Simulation summary

We ran r2SCAN+rVV10 on Cr1 Ge1 O1 S1 (#160) and found that its maximum ρλ over the transport axes is 238 ×10⁻¹⁶ Ω m².
We ran r2SCAN meta-GGA on Ag2 Pt1 Sc3 (#65) and found that its maximum ρλ over the transport axes is 15.2 ×10⁻¹⁶ Ω m².
We ran r2SCAN meta-GGA on Al1 Cu3 Se4 (#121) and found that its maximum ρλ over the transport axes is 18.2 ×10⁻¹⁶ Ω m².
When Au11 Ba1 Si1 (#12) is calculated with r2SCAN meta-GGA, the maximum ρλ over the transport axes is 24.3 ×10⁻¹⁶ Ω m².
When ordered Cu₂In₀.₅Ga₀.₅ (#12) is calculated with r2SCAN meta-GGA, the maximum ρλ over the transport axes is 13.0 ×10⁻¹⁶ Ω m².
When HfTa3V8 (P3m1) is calculated with r2SCAN meta-GGA, the maximum ρλ over the transport axes is 17.7 ×10⁻¹⁶ Ω m².
When Cu2 Pt1 Zn8 (#44) is calculated with r2SCAN meta-GGA, the maximum ρλ over the transport axes is 15.6 ×10⁻¹⁶ Ω m².
We ran r2SCAN+rVV10 on Sb1 Sc5 Te5 (#12) and found that its maximum ρλ over the transport axes is 32.8 ×10⁻¹⁶ Ω m².
When Ag4 Mg3 Y1 (#123) is calculated with r2SCAN meta-GGA, the maximum ρλ over the transport axes is 12.4 ×10⁻¹⁶ Ω m².
When Rh1 Ru1 Te4 (#14) is calculated with r2SCAN meta-GGA, the maximum ρλ over the transport axes is 30.2 ×10⁻¹⁶ Ω m².
When Hf1 Ni3 Sc2 (#65) is calculated with r2SCAN meta-GGA, the maximum ρλ over the transport axes is 10.9 ×10⁻¹⁶ Ω m².
When VO2Te (C2/m) is calculated with r2SCAN+U, the maximum ρλ over the transport axes is 79.8 ×10⁻¹⁶ Ω m² and the transport spin polarisation is -27 %.
We ran r2SCAN meta-GGA on EuRu2Si2 (I4/mmm) and found that its maximum ρλ over the transport axes is 19.3 ×10⁻¹⁶ Ω m² and its transport spin polarisation is 2 %.
We ran r2SCAN meta-GGA on Al3 Hf1 Pd4 (#166) and found that its maximum ρλ over the transport axes is 12.0 ×10⁻¹⁶ Ω m².
We ran r2SCAN meta-GGA on Ge1 Mo2 V1 (#131) and found that its maximum ρλ over the transport axes is 16.6 ×10⁻¹⁶ Ω m².
We ran r2SCAN meta-GGA on CaCu6Al5 (Fddd) and found that its maximum ρλ over the transport axes is 29.1 ×10⁻¹⁶ Ω m².
When ordered Ba₀.₅Ca₀.₅PdP (#164) is calculated with r2SCAN meta-GGA, the maximum ρλ over the transport axes is 53.3 ×10⁻¹⁶ Ω m².
When ordered BaPt₃Sn₀.₅Ge₀.₅ (#12) is calculated with r2SCAN meta-GGA, the maximum ρλ over the transport axes is 42.6 ×10⁻¹⁶ Ω m².
We ran r2SCAN meta-GGA on Pt1 Rh2 Zn8 (#71) and found that its maximum ρλ over the transport axes is 23.7 ×10⁻¹⁶ Ω m².
When Au2 Hf1 In3 Ir1 Zr2 (#38) is calculated with r2SCAN meta-GGA, the maximum ρλ over the transport axes is 79.0 ×10⁻¹⁶ Ω m².
We ran r2SCAN meta-GGA on Au5 Mg4 Mn1 (#123) and found that its maximum ρλ over the transport axes is 15.4 ×10⁻¹⁶ Ω m².
When As3 Bi1 S2 Y6 (#12) is calculated with r2SCAN meta-GGA, the maximum ρλ over the transport axes is 26.2 ×10⁻¹⁶ Ω m².
We ran r2SCAN meta-GGA on MnRhSi (P-62m) and found that its maximum ρλ over the transport axes is 43.4 ×10⁻¹⁶ Ω m² and its transport spin polarisation is -12 %.
When Al4 Ca2 Cu3 Ga1 (#115) is calculated with r2SCAN meta-GGA, the maximum ρλ over the transport axes is 17.9 ×10⁻¹⁶ Ω m².